{"formula": "TiPtAl", "sg": "P63/mmc", "xc": "HISS", "lowest optical phonon at the zone centre (negative if imaginary) [cm⁻¹]": 90.21}
{"formula": "AlInSb2", "sg": "No. 160", "case": "on the lattice of InGaSb2", "xc": "DFT-PBEsol", "lowest optical phonon at the zone centre (negative if imaginary) [cm⁻¹]": 28.53}
{"formula": "MoRhAl", "sg": "I4mm", "xc": "hybrid DFT (HSE06)", "lowest optical phonon at the zone centre (negative if imaginary) [cm⁻¹]": 170.8}
{"formula": "CuZn2", "sg": "No. 129", "case": "-1.2% biaxial strain in the (001) plane", "xc": "DFT-PBEsol", "lowest optical phonon at the zone centre (negative if imaginary) [cm⁻¹]": 73.75}